Computed values

Al3B3N5As (space group Cm, monoclinic) by rev-vdW-DF2 → unit cell volume 301.1 Å³, number of atoms in the cell 24, volume per atom 12.54 Å³